{"formula": "Ca3ZnN", "sg": "Pm-3m, No. 221", "xc": "DFT-r2SCAN", "cell volume V (Z = 1) [Å³]": 115.4}
{"formula": "SrMoO3(HAsO4)·H2O", "sg": "C2/c, No. 15", "xc": "DFT-r2SCAN", "volume of the unit cell (112 atoms) [Å³]": 1365}
{"formula": "Ti2NiAg", "sg": "P4/mmm, No. 123", "xc": "DFT-r2SCAN", "volume of the conventional unit cell (4 atoms) [Å³]": 59.85}
{"formula": "Pb4H8N2S2", "sg": "C2/c, No. 15", "xc": "r2SCAN+rVV10+SOC", "unit cell volume [Å³]": 1026, "number of formula units Z": 4}
{"formula": "Zr3TiO6Se2", "sg": "Pm, No. 6", "xc": "DFT (LDA)", "cell volume V [Å³]": 171.9, "number of formula units Z": 1}
{"formula": "Co2Ga2Sn", "sg": "P-3m1, No. 164", "xc": "MACE-MPA-0 (machine-learned potential)", "volume of the conventional unit cell [Å³]": 77.04, "number of formula units Z": 1}
{"formula": "GeSi7", "sg": "I-42m", "xc": "DFT-PBEsol", "cell volume [Å³]": 325.1, "number of atoms in the cell": 16, "volume per atom [Å³]": 20.32}
{"formula": "Ra2PbTiO6", "sg": "P4mm, No. 99", "xc": "DFT-r2SCAN", "unit-cell volume (Z = 1) [Å³]": 150.1}